First-principles data

Q: What does r2SCAN with HSE06 band edges give for a nitrogen dopant on an oxygen site (N_O) in monoclinic ZrO₂ (4e position (0.05, 0.76, 0.02), grown under conditions most conducive to this defect) (remark: further charges may be stable)?
A: The defect formation energy ΔH_D,q (q = +3, E_F = E_V) is -1.13 eV, the defect formation energy ΔH_D,q (q = +2, E_F = E_V) is -0.55 eV, the defect formation energy ΔH_D,q (q = +1, E_F = E_V) is 0.80 eV, the defect formation energy ΔH_D,q (q = 0, E_F = E_V) is 2.37 eV and the defect formation energy ΔH_D,q (q = -1, E_F = E_V) is 3.82 eV.

Q: What does r2SCAN with HSE06 band edges give for a nitrogen dopant on a carbon site (N_C) in ScAlCO in P6₃mc (optimal growth conditions for forming the defect) (remark: further charges may be stable)?
A: The defect formation energy ΔH_D,q (q = 0, E_F = E_V) is 1.08 eV.

Task: estimate the r2SCAN with HSE06 band edges result for a copper vacancy defect (Vac_Cu) in 2H-CuInO₂ (optimal growth conditions for forming the defect).
Answer: defect formation energy ΔH_D,q (q = 0, E_F = E_V) 2.03 eV and defect formation energy ΔH_D,q (q = -1, E_F = E_V) 2.13 eV

Task: estimate the r2SCAN+rVV10 with HSE06 band edges result for a magnesium vacancy defect (Vac_Mg) in CaMg₂Bi₂ in P3̄m1 (optimal growth conditions for forming the defect).
Answer: defect formation energy ΔH_D,q (q = 0, E_F = E_V) 1.49 eV, defect formation energy ΔH_D,q (q = -1, E_F = E_V) 1.51 eV and defect formation energy ΔH_D,q (q = -2, E_F = E_V) 1.57 eV

Task: estimate the r2SCAN with HSE06 band edges result for a gallium dopant on a germanium site (Ga_Ge) in Ag₂GeO₃ in P2₁2₁2₁ (Δμ from equilibrium with the host's decomposition products) (remark: further charges may be stable).
Answer: defect formation energy ΔH_D,q (q = -1, E_F = E_V) 1.54 eV

Q: What does r2SCAN with HSE06 band edges give for a hydrogen interstitial defect (Hᵢ) in ErPO₄ in I4₁/amd (optimal growth conditions for forming the defect) (remark: further charges may be stable)?
A: The defect formation energy ΔH_D,q (q = +1, E_F = E_V) is -1.73 eV, the defect formation energy ΔH_D,q (q = 0, E_F = E_V) is 4.12 eV and the defect formation energy ΔH_D,q (q = -1, E_F = E_V) is 8.09 eV.

Q: What does r2SCAN with HSE06 band edges give for a copper vacancy defect (Vac_Cu) in delafossite CuAlO₂ in R3̄m (optimal growth conditions for forming the defect)?
A: The defect formation energy ΔH_D,q (q = 0, E_F = E_V) is 1.83 eV and the defect formation energy ΔH_D,q (q = -1, E_F = E_V) is 1.97 eV.

Q: What does r2SCAN with HSE06 band edges give for a phosphorus dopant on a silicon site (P_Si) in AgCuCdSiSe₄ in I4̄ (optimal growth conditions for forming the defect)?
A: The defect formation energy ΔH_D,q (q = +1, E_F = E_V) is 0.77 eV, the defect formation energy ΔH_D,q (q = 0, E_F = E_V) is 1.90 eV and the defect formation energy ΔH_D,q (q = -1, E_F = E_V) is 3.33 eV.

Q: What does r2SCAN with HSE06 band edges give for a substitutional carbon impurity (C_Ge) in 4H-Ge in P6₃/mmc (4e position (0, 0, 0.09), grown under conditions most conducive to this defect)?
A: The defect formation energy ΔH_D,q (q = 0, E_F = E_V) is 2.39 eV.

Task: estimate the r2SCAN with HSE06 band edges result for interstitial Si in Al2SiO5 in Pnnm (in the growth that favours it most).
Answer: defect formation energy ΔH_D,q (q = +2, E_F = E_V) -3.97 eV, defect formation energy ΔH_D,q (q = +1, E_F = E_V) 0.69 eV, defect formation energy ΔH_D,q (q = 0, E_F = E_V) 5.56 eV and defect formation energy ΔH_D,q (q = -1, E_F = E_V) 10.75 eV

Q: What does r2SCAN with HSE06 band edges give for a lithium dopant on a strontium site (Li_Sr) in SrZn₂O₃ in Immm (optimal growth conditions for forming the defect) (remark: further charges may be stable)?
A: The defect formation energy ΔH_D,q (q = +1, E_F = E_V) is 2.17 eV, the defect formation energy ΔH_D,q (q = 0, E_F = E_V) is 1.98 eV and the defect formation energy ΔH_D,q (q = -1, E_F = E_V) is 2.11 eV.

Q: What does r2SCAN with HSE06 band edges give for a fluorine dopant on a sulfur site (F_S) in KSnPS₄ in P2₁/c (4e position (0.39, 0.75, 0.85), grown under conditions most conducive to this defect)?
A: The defect formation energy ΔH_D,q (q = +1, E_F = E_V) is -0.45 eV and the defect formation energy ΔH_D,q (q = -1, E_F = E_V) is 2.06 eV.

Q: What does r2SCAN+rVV10 with HSE06 band edges give for N on Se's site in InGeSe in R-3m (in the growth that favours it most)?
A: The defect formation energy ΔH_D,q (q = 0, E_F = E_V) is 2.44 eV and the defect formation energy ΔH_D,q (q = -1, E_F = E_V) is 2.46 eV.

Q: What does r2SCAN with HSE06 band edges give for Si on B's site in Ca2SiB2O7 in P-421m (in the growth that favours it most)?
A: The defect formation energy ΔH_D,q (q = +1, E_F = E_V) is -3.30 eV, the defect formation energy ΔH_D,q (q = 0, E_F = E_V) is 3.02 eV, the defect formation energy ΔH_D,q (q = -1, E_F = E_V) is 7.71 eV, the defect formation energy ΔH_D,q (q = -2, E_F = E_V) is 14.74 eV and the defect formation energy ΔH_D,q (q = -3, E_F = E_V) is 20.69 eV.

Q: What does r2SCAN with HSE06 band edges give for an aluminum dopant on a magnesium site (Al_Mg) in inverse spinel Mg₂SnO₄ in Imma (4c site at fractional coordinates (0.25, 0.25, 0.25), growth optimized for forming this defect)?
A: The defect formation energy ΔH_D,q (q = +1, E_F = E_V) is -2.88 eV and the defect formation energy ΔH_D,q (q = 0, E_F = E_V) is 1.53 eV.

Q: What does r2SCAN with HSE06 band edges give for Mg on Sn's site in Ag2MgSnS4 in I-4 (in the growth that favours it most) (remark: further charges may be stable)?
A: The defect formation energy ΔH_D,q (q = +1, E_F = E_V) is 2.07 eV, the defect formation energy ΔH_D,q (q = -1, E_F = E_V) is 2.61 eV and the defect formation energy ΔH_D,q (q = -2, E_F = E_V) is 3.79 eV.

Q: What does r2SCAN+rVV10 with HSE06 band edges give for a fluorine dopant on a selenium site (F_Se) in Mg₂P₂Se₆ in R3̄ (optimal growth conditions for forming the defect)?
A: The defect formation energy ΔH_D,q (q = +1, E_F = E_V) is 1.07 eV, the defect formation energy ΔH_D,q (q = 0, E_F = E_V) is 1.61 eV and the defect formation energy ΔH_D,q (q = -1, E_F = E_V) is 2.51 eV.

Q: What does r2SCAN with HSE06 band edges give for a silicon dopant on a phosphorus site (Si_P) in LaAs₂P₃ in P2₁/m (4f site at (0.38, 0.59, 0.02), at the chemical potential limit giving the lowest defect formation energy)?
A: The defect formation energy ΔH_D,q (q = 0, E_F = E_V) is 0.45 eV and the defect formation energy ΔH_D,q (q = -1, E_F = E_V) is 0.47 eV.

Q: What does r2SCAN with HSE06 band edges give for a magnesium dopant on an yttrium site (Mg_Y) in hexagonal delafossite YCuO₂ (optimal growth conditions for forming the defect) (remark: further charges may be stable)?
A: The defect formation energy ΔH_D,q (q = 0, E_F = E_V) is 1.48 eV and the defect formation energy ΔH_D,q (q = -1, E_F = E_V) is 2.20 eV.

Q: What does r2SCAN with HSE06 band edges give for Mn on Zn's site in defect chalcopyrite ZnGa2Se4 in I-4 (in the growth that favours it most) (remark: further charges may be stable)?
A: The defect formation energy ΔH_D,q (q = -1, E_F = E_V) is 2.80 eV.

Task: estimate the r2SCAN with HSE06 band edges result for a zinc-on-magnesium antisite defect (Zn_Mg) in MgZnO₂ in P3m1 (optimal growth conditions for forming the defect) (remark: Its formation energy is below zero at every Fermi level, so either the crystal takes up this defect in bulk, or a competing phase that would limit it isn't listed).
Answer: defect formation energy ΔH_D,q (q = 0, E_F = E_V) -0.13 eV

Q: What does r2SCAN with HSE06 band edges give for a magnesium dopant on an aluminum site (Mg_Al) in Ga₇AlAs₈ in F4̄3m (optimal growth conditions for forming the defect)?
A: The defect formation energy ΔH_D,q (q = 0, E_F = E_V) is 1.09 eV and the defect formation energy ΔH_D,q (q = -1, E_F = E_V) is 1.13 eV.

Q: What does r2SCAN with HSE06 band edges give for S on P's site in β-ZnP2 in P21/c (site 4e at 0.38 0.57 0.72, in the growth that favours it most)?
A: The defect formation energy ΔH_D,q (q = +1, E_F = E_V) is 1.11 eV, the defect formation energy ΔH_D,q (q = 0, E_F = E_V) is 1.68 eV and the defect formation energy ΔH_D,q (q = -1, E_F = E_V) is 2.74 eV.

Task: estimate the r2SCAN+rVV10 with HSE06 band edges result for Se vacancy in Nb2Se9 in P-1 (site 2i at 0.23 0.43 0.09, in the growth that favours it most) (remark: further charges may be stable; From another starting structure this defect rearranged the whole cell, so a lower form exists, its energies are upper limits, and its levels may be wrong).
Answer: defect formation energy ΔH_D,q (q = +2, E_F = E_V) 0.24 eV, defect formation energy ΔH_D,q (q = +1, E_F = E_V) 0.26 eV, defect formation energy ΔH_D,q (q = 0, E_F = E_V) 0.70 eV, defect formation energy ΔH_D,q (q = -1, E_F = E_V) 1.76 eV and defect formation energy ΔH_D,q (q = -2, E_F = E_V) 2.66 eV